Mn4Sb3 (space group C2/m), 121Sb Mössbauer spectrum / r²SCAN / mean isomer shift δ with respect to InSb: 0.47 mm/s
La2Ni4AgSb3 (space group #115), antimony-121 Mössbauer spectra / r²SCAN / mean isomer shift δ with respect to InSb: 2.11 mm/s
SnSb4Te7 (space group #164), antimony-121 Mössbauer spectra / r2SCAN+rVV10 / mean isomer shift δ with respect to InSb: -6.14 mm/s
GaAl2Sb3 (space group #9), antimony-121 Mössbauer spectra / r2SCAN+rVV10 / mean isomer shift δ with respect to InSb: 1.23 mm/s
SbCl5 (space group #14), antimony-121 Mössbauer spectra / r2SCAN+rVV10 / mean isomer shift δ with respect to InSb: 4.25 mm/s
Mg2TaPd3Sb3 (space group #9), antimony-121 Mössbauer spectra / r²SCAN / mean isomer shift δ with respect to InSb: 1.88 mm/s
Ca5In2Sb6 (space group #55), antimony-121 Mössbauer spectra / r2SCAN+rVV10 / mean isomer shift δ with respect to InSb: 0.57 mm/s